{"compound": "ScFeC2", "space_group": "Amm2", "method": "DFT-r2SCAN", "convex hull distance ΔE_hull [meV per atom]": 74, "crystal binding energy relative to isolated atoms [eV atom⁻¹]": 6.24, "DOS(E_F) [per eV per atom]": 0.33, "band value of the electronic specific heat coefficient [mJ/(mol K²)]": 3.08, "density [g/cm^3]": 4.87}
{"compound": "ScTaGe", "space_group": "P4/nmm", "method": "DFT-r2SCAN", "convex hull distance ΔE_hull [meV per atom]": 0.0, "crystal binding energy relative to isolated atoms [eV atom⁻¹]": 5.96, "DOS(E_F) [per eV per atom]": 0.45, "band value of the electronic specific heat coefficient [mJ/(mol K²)]": 3.15, "density [g/cm^3]": 8.72, "formation energy with SOC [eV atom⁻¹]": -0.666}
{"compound": "CsAg2P6O18", "space_group": "C2/m", "method": "DFT-r2SCAN", "convex hull distance ΔE_hull [meV per atom]": 0.0, "crystal binding energy relative to isolated atoms [eV atom⁻¹]": 4.82, "DOS(E_F) [per eV per atom]": 0.06, "band value of the electronic specific heat coefficient [mJ/(mol K²)]": 4.0, "density [g/cm^3]": 3.40}
{"compound": "Pr2Fe2Si2C", "space_group": "C2/m", "method": "DFT-r2SCAN", "convex hull distance ΔE_hull [meV per atom]": 0.0, "DOS(E_F) [per eV per atom]": 0.28, "band value of the electronic specific heat coefficient [mJ/(mol K²)]": 4.69, "density [g/cm^3]": 6.23, "net non-4f magnetic moment [μB per formula unit]": 0.00}
{"compound": "La2MnGa6", "space_group": "Fm-3m", "method": "DFT-r2SCAN", "convex hull distance ΔE_hull [meV per atom]": 5, "crystal binding energy relative to isolated atoms [eV atom⁻¹]": 3.75, "DOS(E_F) [per eV per atom]": 0.34, "band value of the electronic specific heat coefficient [mJ/(mol K²)]": 7.11, "density [g/cm^3]": 6.78}
{"compound": "Ni2IrB", "space_group": "Cmcm", "method": "DFT-r2SCAN", "convex hull distance ΔE_hull [meV per atom]": 38, "crystal binding energy relative to isolated atoms [eV atom⁻¹]": 5.83, "DOS(E_F) [per eV per atom]": 0.80, "band value of the electronic specific heat coefficient [mJ/(mol K²)]": 7.56, "density [g/cm^3]": 13.05, "formation energy with SOC [eV atom⁻¹]": -0.178}
{"compound": "Ni6PtGa", "space_group": "P-6m2", "method": "DFT-r2SCAN", "convex hull distance ΔE_hull [meV per atom]": 56, "crystal binding energy relative to isolated atoms [eV atom⁻¹]": 4.69, "DOS(E_F) [per eV per atom]": 1.18, "band value of the electronic specific heat coefficient [mJ/(mol K²)]": 22.32, "density [g/cm^3]": 11.12, "formation energy with SOC [eV atom⁻¹]": -0.141}
{"compound": "Ca2Zn2In", "space_group": "Cmmm", "method": "DFT-r2SCAN", "convex hull distance ΔE_hull [meV per atom]": 28, "crystal binding energy relative to isolated atoms [eV atom⁻¹]": 2.30, "DOS(E_F) [per eV per atom]": 0.46, "band value of the electronic specific heat coefficient [mJ/(mol K²)]": 5.45, "density [g/cm^3]": 4.50}